Simulation summary

AlAs [P4_2/mnm, No. 136]
functional: DFT-r2SCAN
remark: doubtful
overall Grueneisen parameter (T = 300 K): 0.535
measured: AlAs (F-43m): Grüneisen parameter = 0.66 (high-temperature value, thermal expansion)